First-principles data

When Co₂Th (space group No. 191) is calculated with r2SCAN with spin-orbit coupling, self-consistent, the self-consistent anisotropy constant K in r2SCAN is 7.45 MJ/m³ and the self-consistent anisotropy energy per magnetic atom in r2SCAN is 1.303 meV.

When CsCl-type CoHf is calculated with the calculation of magnetocrystalline anisotropy (cubic symmetry alone, to second order), the self-consistent anisotropy constant K in r2SCAN is 0.00 MJ/m³, the self-consistent anisotropy energy per magnetic atom in r2SCAN is 0.000 meV, the self-consistent anisotropy field in r2SCAN is 0.0 T, the self-consistent bound on the energy product in r2SCAN is 0 kJ/m³ and the self-consistent magnetic hardness κ in r2SCAN is 0.00.

We ran r2SCAN with spin-orbit coupling, self-consistent on AuCrTe₂ (space group No. 166) and found that its self-consistent anisotropy constant K in r2SCAN is 0.32 MJ/m³ and its self-consistent anisotropy energy per magnetic atom in r2SCAN is 0.230 meV.